compound; symmetry; method; remark; ΔEf [eV/atom]
B4InN2P3; R3m; MACE-MPA-0 (machine-learned potential); doubtful: it includes the strain energy of another functional's geometry; -0.1
BaO2Sr; P4/mmm; DFT (r2SCAN); -; -2.8